DFT results

| crystal | space group | case | theory | remark | result |
|---|---|---|---|---|---|
| orthorhombic Mg2SiO4 | Cmc2_1, orthorhombic | - | r²SCAN | - | electron effective mass along a 0.34 mₑ; effective mass of electrons along the crystallographic b axis 0.42 mₑ; electron effective mass along c 0.43 mₑ |
| orthorhombic LaY7O12(011) surface | I2_12_12_1, orthorhombic | YO3-terminated, with 2 Y beneath, from the bulk band edges | HSE06 | - | CBM depth below vacuum 0.40 eV |
| rhombohedral La8Ge3Te4S | R-3m, rhombohedral | - | r2SCAN+rVV10 | - | number of electrons in occupied 5d states per La atom 2.0; La 5d-band center vs. EF (occupied states) -2.61 eV; number of electrons in occupied 4f states per La atom 0.2; La 4f-band center vs. EF (occupied states) -1.94 eV; number of electrons in occupied 4s states per Ge atom 1.3; Ge 4s-band center vs. EF (occupied states) -7.64 eV |
| orthorhombic LaPd2P | Cmcm, orthorhombic | - | r²SCAN | - | ρλ along the worst axis 19.1 ×10⁻¹⁶ Ω m² |
| monoclinic CaYBiSe4 | P2/m, monoclinic | p-type transport | r2SCAN+SOC | - | maximum power factor per unit relaxation time (PF/τ) at 300 K 24 ×10¹⁰ W/(m K² s); maximum power factor per unit relaxation time (PF/τ) at 600 K 47 ×10¹⁰ W/(m K² s); maximum power factor per unit relaxation time (PF/τ) at 900 K 58 ×10¹⁰ W/(m K² s) |
| Ba3Bi4 | Fdd2 | - | r2SCAN+rVV10 | - | single-crystal elastic constant C44 10.6 GPa; single-crystal elastic constant C55 5.9 GPa; single-crystal elastic constant C66 18.7 GPa |
| tetragonal Ta2Ir2AlSb | I-42d, tetragonal | - | r²SCAN | - | energy above the convex hull 0.0 meV atom⁻¹; cohesive energy 6.77 eV per atom; ρ_calc 13.06 g cm⁻³; DFT+SOC formation energy -0.720 eV per atom |
| CoGa2F9 | C2/m | - | r2SCAN+U | - | principal component of the electric field gradient at the cobalt site 20.9 ×10²¹ V/m²; cobalt electric field gradient (EFG) asymmetry parameter 0.01; unsigned quadrupole coupling constant (QCC) of Co 212 MHz; highest Co NQR frequency 45.5 MHz; principal component of the electric field gradient at the gallium site 2.19 ×10²¹ V/m²; gallium electric field gradient (EFG) asymmetry parameter 0.08 |
| monoclinic Cr2PaNpO8 | C2, monoclinic | - | r2SCAN+U | - | me* (13° from [001]) 16 mₑ |
| CaNiSb | Pnma | - | r²SCAN | metallic, and in good metals electrons carry most of the heat | bulk-to-shear modulus ratio 1.70; longitudinal wave speed cL 4.80 km/s; shear wave velocity 2.76 km/s; mean sound velocity vm 3.06 km/s; Debye temperature 332 K; κL,min 0.76 W/(m·K) |
| hexagonal NiSe | P63/mmc | - | r²SCAN | - | F_vib including zero-point energy at 50 K 28 meV atom⁻¹; F_vib including zero-point energy at 100 K 25 meV atom⁻¹; F_vib including zero-point energy at 200 K 6 meV atom⁻¹; F_vib including zero-point energy at 298 K -25 meV atom⁻¹; F_vib including zero-point energy at 600 K -161 meV atom⁻¹; F_vib including zero-point energy at 1000 K -402 meV atom⁻¹ |
| triclinic Tc3Te4Cl | P-1, triclinic | - | r2SCAN+rVV10 | - | average Bader charge of Tc 0.37 e; average Bader charge of Te -0.13 e; average Bader charge of Cl -0.60 e |